Q: What does r²SCAN give for TiNbSn4 in I4/mcm?
A: The DOS at the Fermi level (SOC included) is 0.64 per eV per atom.

Q: What does r²SCAN give for SrZn3Al in I4mm?
A: The ωp is 5.99 eV, the Fermi velocity vF (rms) is 8.07 ×10⁵ m/s, the interconnect figure of merit ρλ is 11.5 ×10⁻¹⁶ Ω m², the ωp,min is 5.95 eV, the largest principal plasma frequency is 6.07 eV and the product of bulk resistivity and mean free path (ρ0λ) along the optimal axis is 11.0 ×10⁻¹⁶ Ω m².

Q: What does r²SCAN+rVV10 give for Ti3AlC2(0001) covered by Hf(0001)?
A: The work of separation is 4.39 J/m2, the d_min (film–substrate) is 3.15 Å and the work function difference (Hf minus Ti3AlC2) is -0.07 eV.

Task: estimate the r²SCAN result for Y2Ni2Se in R-3m.
Answer: mean atomic volume 20.3 Å3/atom

Q: What does HSE give for Tl2UBr6 in P-1?
A: The calculated bandgap energy is 2.95 eV.

Task: estimate the r²SCAN result for Zr3Ni in P4/mmm.
Answer: electron count per formula unit in the interstitial region 0.12

Q: What does r²SCAN give for Cu5Ge in Cmmm?
A: The maximum phonon frequency is 243 cm⁻¹, the average phonon frequency ⟨ω⟩ is 155 cm⁻¹, the Debye temperature from the mean lattice vibrational frequency is 296 K, the max. phononic bandgap width is 0 cm⁻¹, the vibrational energy at 0 K is 28.7 meV per atom and the specific heat capacity at constant volume cV (T = 298 K) is 0.365 J/(g K).

Task: estimate the r²SCAN result for CoNi in R-3m.
Answer: B0 215 GPa